crystal, symmetry, theory, result
intermetallic Fe7Co, "Immm, No. 71", r2SCAN, Fe–Co nearest-neighbor distance 2.44 Å; smallest iron–iron separation d_min 2.46 Å
intermetallic V2Co, "P4_2/mnm, No. 136", r2SCAN, smallest vanadium–vanadium separation d_min 2.27 Å; smallest cobalt–cobalt separation d_min 2.36 Å
TiVMoPt, F-43m, r2SCAN, Ti–Mo nearest-neighbor distance 2.68 Å; V–Mo nearest-neighbor distance 2.68 Å; V–Pt nearest-neighbor distance 2.68 Å
Ba3Sr5Ti8O24 (barium strontium titanium oxide), "P4/mmm, No. 123", r2SCAN, Ti–O nearest-neighbor distance 1.94 Å; Sr–O nearest-neighbor distance 2.74 Å; Ba–O nearest-neighbor distance 2.79 Å
Sn2RhCoTi2Li2, "P-4m2, No. 115", r2SCAN, Co–Sn nearest-neighbor distance 2.64 Å; Li–Sn nearest-neighbor distance 2.64 Å; Li–Ti nearest-neighbor distance 2.65 Å; Ti–Rh nearest-neighbor distance 2.69 Å
Na3Pa2NpSe6 (sodium protactinium neptunium selenide), "C2/m, No. 12", r²SCAN+rVV10, Na–Se nearest-neighbor distance 2.89 Å; Pa–Se nearest-neighbor distance 2.89 Å; Np–Se nearest-neighbor distance 2.92 Å
SnIn2PtIr2Y3, "Amm2, No. 38", r2SCAN, Pt–Sn nearest-neighbor distance 2.75 Å; Pt–In nearest-neighbor distance 2.78 Å; Ir–Sn nearest-neighbor distance 2.79 Å; Y–Ir nearest-neighbor distance 2.98 Å
intermetallic Y3RhAg2, "Cmmm, No. 65", r2SCAN, Y–Rh nearest-neighbor distance 2.97 Å; Y–Ag nearest-neighbor distance 3.04 Å
Hg2AsBr, "Pmma, No. 51", r²SCAN+rVV10, Hg–As nearest-neighbor distance 2.51 Å; Hg–Br nearest-neighbor distance 2.75 Å
intermetallic Zr2RhAu6, "C2/m, No. 12", r2SCAN, Zr–Rh nearest-neighbor distance 2.72 Å; smallest gold–gold separation d_min 2.80 Å
Cs2LiVSe4, Fddd, r²SCAN+rVV10, V–Se nearest-neighbor distance 2.28 Å; Li–Se nearest-neighbor distance 2.50 Å; Cs–Se nearest-neighbor distance 3.60 Å
BaCd11, I41/amd, r2SCAN, smallest cadmium–cadmium separation d_min 2.92 Å; Ba–Cd nearest-neighbor distance 3.71 Å
titanium diantimonide, "C2/m, No. 12", r2SCAN, Ti–Sb nearest-neighbor distance 2.85 Å
A15 PtTi3, -, r2SCAN, smallest titanium–titanium separation d_min 2.52 Å; Ti–Pt nearest-neighbor distance 2.81 Å
Cu4Th3P4O2, "I4/mmm, No. 139", r2SCAN, Cu–P nearest-neighbor distance 2.38 Å; Th–O nearest-neighbor distance 2.38 Å; Th–P nearest-neighbor distance 3.06 Å
CaCu5Al2, Immm, r2SCAN, Cu–Al nearest-neighbor distance 2.45 Å; smallest copper–copper separation d_min 2.45 Å; Ca–Cu nearest-neighbor distance 3.09 Å
C16H10N2O3, "P-1, No. 2", r²SCAN+rVV10, C–H nearest-neighbor distance 1.08 Å; C–O nearest-neighbor distance 1.21 Å; C–N nearest-neighbor distance 1.29 Å; smallest nitrogen–nitrogen separation d_min 1.36 Å; smallest carbon–carbon separation d_min 1.38 Å
C12H12Cl6Cu2Zr, "P2_1/m, No. 11", r²SCAN+rVV10, C–H nearest-neighbor distance 1.08 Å; Cu–C nearest-neighbor distance 2.12 Å; Cu–Cl nearest-neighbor distance 2.29 Å; Zr–Cl nearest-neighbor distance 2.44 Å
intermetallic Hf2CrFe3, "R-3m, No. 166", r2SCAN, Cr–Fe nearest-neighbor distance 2.49 Å; Hf–Fe nearest-neighbor distance 2.91 Å
RaSr2In6O12 (radium strontium indium oxide), "P-6, No. 174", r2SCAN, In–O nearest-neighbor distance 2.16 Å; Sr–O nearest-neighbor distance 2.49 Å; Ra–O nearest-neighbor distance 2.78 Å
SrAgF5, C2/c, r2SCAN, Ag–F nearest-neighbor distance 2.02 Å; Sr–F nearest-neighbor distance 2.36 Å
VRh3, Pm-3m, r2SCAN, V–Rh nearest-neighbor distance 2.67 Å
intermetallic NaPb, "I4_1/acd, No. 142", r2SCAN, smallest lead–lead separation d_min 3.14 Å; Na–Pb nearest-neighbor distance 3.39 Å
BaCo4As12, Im-3, r2SCAN, Co–As nearest-neighbor distance 2.39 Å; Ba–As nearest-neighbor distance 3.20 Å
Mg4RuPtSi2 (magnesium ruthenium platinum silicide), "P-6m2, No. 187", r2SCAN, Pt–Si nearest-neighbor distance 2.42 Å; Ru–Si nearest-neighbor distance 2.42 Å; Mg–Ru nearest-neighbor distance 2.82 Å; Mg–Pt nearest-neighbor distance 2.84 Å
Y5Ir2Sb (yttrium iridium antimonide), "I4/mcm, No. 140", r2SCAN, Y–Ir nearest-neighbor distance 2.87 Å; Y–Sb nearest-neighbor distance 3.32 Å
Y6AsP3Se2, "C2/m, No. 12", r2SCAN, Y–P nearest-neighbor distance 2.78 Å; Y–As nearest-neighbor distance 2.88 Å; Y–Se nearest-neighbor distance 2.93 Å
PbHfI6 (lead hafnium iodide), "C2/m, No. 12", r²SCAN+rVV10, Hf–I nearest-neighbor distance 2.82 Å; Pb–I nearest-neighbor distance 3.18 Å
CsRb2NpBr8 (cesium rubidium neptunium bromide), "P2/m, No. 10", r²SCAN+rVV10, Np–Br nearest-neighbor distance 2.75 Å; smallest bromine–bromine separation d_min 2.99 Å; Rb–Br nearest-neighbor distance 3.28 Å; Cs–Br nearest-neighbor distance 3.75 Å
AgPbPuO5 (silver lead plutonium oxide), "C2/c, No. 15", r2SCAN, Pu–O nearest-neighbor distance 1.82 Å; Ag–O nearest-neighbor distance 2.14 Å; Pb–O nearest-neighbor distance 2.37 Å
Cu2BeBr4 (copper beryllium bromide), "I-42m, No. 121", r2SCAN, Be–Br nearest-neighbor distance 2.20 Å; Cu–Br nearest-neighbor distance 2.45 Å
aluminium, "I4/mmm, No. 139", r2SCAN, smallest aluminum–aluminum separation d_min 2.79 Å